We ran PET-OMat-S (machine-learned potential) on Mn<sub>3</sub>Fe<sub>4</sub> (R-3m, No. 166) and found that its unit cell volume (hexagonal axes, Z = 3) is 234.7 Å³.

When MgAu<sub>2</sub>GeS<sub>4</sub> (I-4, No. 82) is calculated with PBEsol, the unit cell volume (Z = 2) is 344.2 Å³.

When SrB<sub>6</sub> (strontium hexaboride) (Pm-3m, No. 221) is calculated with r2SCAN, the unit cell volume (Z = 1) is 73.59 Å³ and the volume per atom is 10.51 Å³.

We ran HSE06 on Ca<sub>3</sub>Sn<sub>2</sub>O<sub>7</sub> (Cmc2<sub>1</sub>, No. 36) and found that its unit cell volume is 624.0 Å³, its number of formula units Z is 4 and its volume per atom is 13.00 Å³.

When ZrAgZn<sub>11</sub> (C2/m, No. 12) is calculated with r2SCAN, the unit cell volume (26 atoms) is 388.2 Å³.

When BaPtIn<sub>3</sub> (I4mm, No. 107) is calculated with r2SCAN, the unit cell volume (Z = 2) is 270.1 Å³.

When Ir<sub>3</sub>BSb (P2<sub>1</sub>/m, No. 11) is calculated with r²SCAN+rVV10, the unit cell volume (Z = 4) is 294.6 Å³.

We ran r²SCAN+rVV10 on MnSc<sub>2</sub>HfSe<sub>6</sub> (C2/m, No. 12) and found that its unit cell volume (Z = 2) is 472.2 Å³ and its volume per atom is 23.61 Å³.

When Ag<sub>3</sub>FeCl<sub>6</sub> (P-31c, No. 163) is calculated with r²SCAN+rVV10, the unit cell volume is 439.8 Å³, the number of formula units Z is 2 and the volume per atom is 21.99 Å³.

We ran r2SCAN on Co<sub>4</sub>Ni<sub>15</sub>Zn (P4/mmm, No. 123) and found that its unit cell volume (Z = 1) is 213.8 Å³.

We ran HSE06 on RuCuAl<sub>4</sub> (P4/mcc, No. 124) (remark: doubtful) and found that its unit cell volume (12 atoms) is 198.9 Å³.

We ran PET-OMat-S (machine-learned potential) on InGa<sub>3</sub>S<sub>4</sub>Te<sub>2</sub> (P1, No. 1) and found that its unit cell volume (10 atoms) is 282.1 Å³ and its volume per atom is 28.21 Å³.